HfTa₃B₄ in Pmm2; r²SCAN; states at Fermi level with spin-orbit coupling: 0.20 per eV per atom; cohesive energy with spin-orbit coupling: 7.53 eV/atom
Ba2Zn2PAsO in Cm; r²SCAN; calculated band gap: 1.16 eV
GaAs, p-type conduction; PBEsol on HSE06 bands + spin-orbit coupling; density of states mass of all valleys at 300 K: 0.61 m_e; effective density of states at 300 K: 1.2 ×10¹⁹ per cm³; modelled Seebeck coefficient at 1e18 per cm3 at 300 K: 380 μV/K; modelled highest power factor at 300 K: 25 μW/(cm K²); electronic permittivity: 11.3; static permittivity: 13.3
AgGaSeS in Cc; r²SCAN; strongest infrared line: 344 cm-1; strongest infrared line's intensity: 219 km/mol; total infrared intensity: 925 km/mol; highest polar longitudinal frequency: 374 cm-1